First-principles data

We ran r²SCAN+rVV10 on rhombohedral TlSmS₂ (space group #166) and found that its density of states effective mass for electrons is 3.3 m_0, its NC (300 K) is 1.5e+20 per cm³, its energy difference between the first and second conduction bands is 0.16 eV, its effective mass of holes is 0.36 m_0, its effective hole mass for density of states calculations is 0.38 m_0 and its effective DOS Nv (T = 300 K) is 5.8e+18 per cm³.